{"compound": "BaCuCmTe3", "space_group": "Cmcm, orthorhombic", "method": "HSE06", "computed band gap [eV]": 1.15}
{"compound": "InIr2Mg", "space_group": "P4/mmm, tetragonal", "method": "PET-OMat-S (machine-learned potential)", "E_f [eV/atom]": -0.24}
{"compound": "In0.25Al0.4375Ga0.3125N/In0.1875Al0.1875Ga0.625N on GaN(0001)", "method": "HSE06 + spin-orbit coupling", "computed band gap Eg of In0.1875Al0.1875Ga0.625N [eV]": 2.895}
{"compound": "I4_1/amd yttrium disilicide (103)/I4/mcm copper dialuminide (211) interface", "method": "r2SCAN+rVV10", "work of separation (WoS) [J m⁻²]": 1.89, "minimum atom–atom distance between film and substrate [Å]": 2.20, "work function of YSi2 minus that of CuAl2 [eV]": 0.0676}